Simulation summary

| crystal | space group | case | theory | remark | result |
|---|---|---|---|---|---|
| cubic Cu3TaS4(110) covered by rhombohedral BiFeO3(11-20) | - | - | r²SCAN+rVV10 | - | shortest film–substrate distance 1.94 angstrom; potential step due to the interface dipole 0.17 eV |
| V2NiCu | Pm | - | r2SCAN | - | largest local moment 0.76 μ_B; magnetisation μ_0M 0.02 T; magnitude of the spin polarisation P at the Fermi energy 2 % |
| W3Ru | Pm-3n, No. 223 | - | r2SCAN | - | interband part of Im ε(ω) at a photon energy of 3 eV 24; interband part of Im ε(ω) at a photon energy of 5 eV 12 |
| K4Au4SeS3 | Pm | - | r2SCAN | doubtful: two programs disagree under PBEsol | average distance d_avg from S to the 2 nearest atoms 2.329 angstrom |
| wurtzite GaN | P63mc, No. 186 | germanium–calcium defect pair (Ge_Ga–Ca_Ga) | HSE06 | shallow levels aren't counted | maximum stable charge 1 e; lowest stable charge state 0 e |
| BaAu3Ge(201) surface | P4/nmm, No. 129 | Ge termination above Au | r2SCAN | - | displacement of surface germanium atoms away from the middle of the slab -0.04 angstrom |
| Zr2CoGa2 | C2/m, No. 12 | - | r2SCAN | - | bulk modulus 125 GPa |
| TiSiO4 | F-43m, No. 216 | - | HSE06 | - | computed bandgap energy 5.86 eV |
| V6AuGe | Pm-3 | - | r2SCAN | - | CIELAB lightness 81; CIELAB red-green coordinate a* -1; CIELAB yellow-blue coordinate b* 2; chroma in the CIE L*a*b* colour space 2 |
| AgNO2 | C2, No. 5 | - | r²SCAN+rVV10 | - | single-crystal elastic constant C46 7.1 GPa |
| ordered Mg0.75Hg0.25Se(100) surface | P-43m, No. 215 | Hg (out of MgHg) termination above 2 Se, from the bulk band edges | r²SCAN+rVV10 | - | CBM depth below vacuum 4.43 eV |
| Mg2TeO5 | Cmcm, No. 63 | - | HSE06 | - | computed bandgap energy 4.15 eV |